{"formula": "LiCo2Ge", "sg": "Fm-3m", "xc": "PBEsol", "density of states within about 0.2 eV of the Fermi level [states/eV per atom]": 0.622, "mean Fermi velocity [10⁵ m/s]": 3.595, "shear modulus (Hill average) [GPa]": 105.3, "Young's modulus (Hill average) [GPa]": 263.0, "elastic constant C11 [GPa]": 277.3, "elastic constant C12 [GPa]": 122.3}
{"formula": "La6OsO12", "sg": "R-3", "xc": "r2SCAN", "cohesive energy with spin-orbit coupling [eV/atom]": 6.63}